DFT results

Compound, Symmetry, Theory, Result
monoclinic AgPt(SO4)2, #12, DFT (r2SCAN), unit cell volume (Z = 2) 315.4 Å³
tetragonal LaB4C2, #139, DFT (r2SCAN), cell volume (14 atoms) 124.2 Å³; volume per atom 8.870 Å³
hexagonal Ti2BN, #186, DFT (r2SCAN), unit cell volume (16 atoms) 163.0 Å³; volume per atom 10.19 Å³
tetragonal InBP2, #115, DFT-PBE, unit-cell volume 72.28 Å³; number of atoms in the cell 4
orthorhombic HfTaMoNb2C5, #44, DFT-PBE, unit cell volume 225.8 Å³; number of atoms in the cell 20; volume per atom 11.29 Å³
monoclinic SrTeO2F4, #11, DFT (r2SCAN), cell volume (16 atoms) 268.3 Å³
cubic AgSnBi, #215, DFT (r2SCAN), cell volume (12 atoms) 328.5 Å³
tetragonal LaAuSb2, #129, "r2SCAN+rVV10, at 300 K with vibrations", unit cell volume (8 atoms) 211.7 Å³
TiTaNbSi3, I4mm, DFT-PBEsol, cell volume (12 atoms) 196.8 Å³
hexagonal C3Si, #186, PET-OMat-S (machine-learned potential), unit cell volume (Z = 2) 65.64 Å³; volume per atom 8.205 Å³
triclinic Na2Be4(B2O5)(BO3)2, #1, r2SCAN+D3, volume of the unit cell (Z = 8) 1584 Å³; volume per atom 9.430 Å³
orthorhombic Hf3ZrSe8, #38, DFT-PBEsol, cell volume V 552.8 Å³; number of formula units Z 2; volume per atom 23.03 Å³
orthorhombic Cr2C, #58, DFT (r2SCAN), volume of the unit cell 58.03 Å³; number of atoms in the cell 6
rhombohedral CuS2, #166, DFT-PBEsol, "volume of the unit cell (hexagonal axes, Z = 3) 149.7 Å³; volume per atom 16.63 Å³"
Ga5PAs3Sb, R3m, r2SCAN+D3(BJ)-ATM, unit cell volume (hexagonal axes) 694.0 Å³; number of atoms in the cell 30; volume per atom 23.13 Å³
tetragonal AuO, #131, DFT (r2SCAN), volume of the conventional unit cell (4 atoms) 60.56 Å³